Computed values

tetragonal IrRhNi₂ (100) (I-4m2, no. 119) (3.6 Å film) was studied in PBEsol+DMFT, where its electronic heat capacity coefficient equals 43.28 mJ/(mol K²).
monoclinic MnCuP₄ (P2/m, no. 10) was studied in PBEsol+DMFT, where its electronic heat capacity coefficient equals 5.622 mJ/(mol K²).
BaVN2 (P4/nmm) was studied in PBEsol+DMFT, where its electronic heat capacity coefficient equals 13.464 mJ/(mol K²).
Within PBEsol+DMFT, monoclinic Pt₆Ni₂Al (001) (C2/m, no. 12) (7.7 Å film) is found to have an electronic heat capacity coefficient of 35.910 mJ/(mol K²).
tetragonal Lu₃Ru₂Al (P4/mmm, no. 123) (-3.6% biaxial strain in the (001) plane, other dimensions held) was studied in PBEsol+DMFT, where its electronic heat capacity coefficient equals 6.840 mJ/(mol K²).
Within PBEsol+DMFT, Y2NiGe3 (P6/mmm) is found to have an electronic heat capacity coefficient of 5.640 mJ/(mol K²).
hexagonal Ti₆AgSn₂ (P-62m, no. 189) was studied in PBEsol+DMFT, where its electronic heat capacity coefficient equals 27.738 mJ/(mol K²).
tetragonal RhAl₃ (P4/nmm, no. 129) was studied in PBEsol+DMFT, where its electronic heat capacity coefficient equals 4.192 mJ/(mol K²).
tetragonal Co₃Ni (100) (I4/mmm, no. 139) (5.2 Å film) was studied in PBEsol+DMFT, where its electronic heat capacity coefficient equals 150.12 mJ/(mol K²).
Within PBEsol+DMFT, hexagonal TiCu₃Al₂ (P6₃/mmc, no. 194) is found to have an electronic heat capacity coefficient of 9.048 mJ/(mol K²).
tetragonal HfRhNiZn (I-4m2, no. 119) was studied in PBEsol+DMFT, where its electronic heat capacity coefficient equals 3.476 mJ/(mol K²).
Within PBEsol+DMFT, hexagonal PtMn₇ (P-6m2, no. 187) (on the lattice of PtNi7) is found to have an electronic heat capacity coefficient of 39.672 mJ/(mol K²).